B3LYP gives Nb3Br8 [R-3m] (remark: it relaxed far from the starting structure; in its own antiferromagnetic order) a net magnetic moment of 0.00 μB per formula unit.
r²SCAN-L predicts that Co₂NiZnN [P4/mmm] has a net magnetic moment of 2.58 μB per formula unit.
r²SCAN+rVV10 gives InMo₃Te₃ [P6₃/m] a net magnetic moment of 0.00 μB per formula unit.
DFT (r2SCAN) predicts that Rh₂O₃ [R3̄m] has a net magnetic moment of 0.00 μB per formula unit.
r²SCAN+rVV10 gives Na₃InBr₆ [P3̄1c] a net magnetic moment of 0.00 μB per formula unit.
DFT-PBEsol predicts that FeCo₂Zn [Fm3̄m] has a net magnetic moment of 4.75 μB per formula unit.
r²SCAN+rVV10 predicts that Ta₂BAs₂ [P3̄m1] has a net magnetic moment of 0.00 μB per formula unit.
DFT-PBEsol gives TiV3Pd4Si4 [Pm] (remark: another spin order may be lower) a net magnetic moment of 2.18 μB per formula unit.
DFT (r2SCAN) gives CsMnAu₄Ga₃ [P1] a net magnetic moment of 0.00 μB per formula unit.
DFT (r2SCAN) gives CaZn [Cmcm] a net magnetic moment of 0.00 μB per formula unit.
DFT (r2SCAN) gives ScVFe [Imma] a net magnetic moment of 0.08 μB per formula unit.
r²SCAN+rVV10 predicts that Heusler Ru₂VSi (remark: in its own antiferromagnetic order) has a net magnetic moment of 0.00 μB per formula unit.